Simulation summary

Ba2MgIn2P4 (C2/m)
functional: r2SCAN with spin–orbit coupling
valence spin splitting: 0.00 meV
valence spin splitting coefficient α: 0.00 eV Å
conduction spin splitting: 0.00 meV
conduction spin splitting coefficient α: 0.00 eV Å

NH$_{4}$(HF)$_{7}$F (P2$_{1}$/c)
functional: r2SCAN with spin–orbit coupling
valence spin splitting: 0.00 meV
valence spin splitting coefficient α: 0.00 eV Å
conduction spin splitting: 0.00 meV
conduction spin splitting coefficient α: 0.00 eV Å